Crystal; Space group; Method; Remark; Result
aluminum titanium oxide (AlTi15O32); C2; r2SCAN+U; the magnetic order is undecided; magnetic moment 1.00 μB/formula unit
platinum cobalt arsenide (PtCo2As2); Ibam; PBE; -; magnetic moment 0.00 μB per formula unit
Tl2(SeO3)3; P21/c; r2SCAN; -; magnetic moment 0.00 μB/formula unit
TiAgIn intermetallic; C2/m; PBEsol+SOC; another spin order may be lower; total magnetic moment per formula unit 0.56 μB
mercury zinc chromium oxide (HgZnCrO4); P4322; PBE+U; another spin order may be lower; total magnetic moment 2.00 μB per formula unit
LiCr2BO8; P-4; r2SCAN; -; total spin moment 0.00 μB/formula unit
cesium praseodymium mercury selenide (CsPrHgSe3); Cmcm; HSE06+D3; 4f moments left out; total magnetic moment 0.00 μB/formula unit
manganese aluminium boride MAB phase; -; PBE; other calculations of this phase find no net moment; net magnetic moment per f.u. 0.75 Bohr magnetons